## Cu<sub>5</sub>In (#65)
r2SCAN+SOC results
unit-cell volume: 156.4 Å³
number of formula units Z: 2

## Ca<sub>6</sub>Ni<sub>3</sub>PdRh<sub>2</sub> (#71)
DFT-PBEsol results
unit-cell volume: 462.6 Å³
number of formula units Z: 2

## Zr2Br3Cl (Pmn21)
r2SCAN+rVV10 results
unit-cell volume (12 atoms): 301.7 Å³

## BaCd<sub>2</sub>Sn<sub>2</sub> (#139)
DFT-r2SCAN results
unit-cell volume (Z = 2): 293.9 Å³

## La<sub>2</sub>RhAgZn<sub>4</sub> (#38)
DFT-r2SCAN results
unit-cell volume (16 atoms): 320.8 Å³

## Pt<sub>3</sub>Ga<sub>2</sub>Al<sub>4</sub> (#127)
DFT-r2SCAN results
unit-cell volume (18 atoms): 304.0 Å³

## ScSiGeNbO<sub>8</sub> (#119)
DFT-PBEsol results
unit-cell volume: 259.1 Å³
number of formula units Z: 2
volume per atom: 10.80 Å³

## BiMg<sub>3</sub>O<sub>5</sub> (#2)
r2SCAN+rVV10 results
unit-cell volume: 799.2 Å³
number of formula units Z: 8